Simulation summary

At the PET-MAD, on structures that it relaxed and DFT didn't level, the (201) surface of alpha-CoV2O6 (C2/m) (remark: on (201), next to Co and O) shows an energy barrier for dissociating gaseous H2 on the surface from a machine learning force field (MLFF), with structures optimised by the same model of 0.535 eV, an energy of the H2 dissociation transition state, optimised and evaluated with a machine-learned interatomic potential of 0.53 eV and a H2 dissociation final-state energy E_FS (adjacent fragments, ML potential energies and geometries) of 0.14 eV.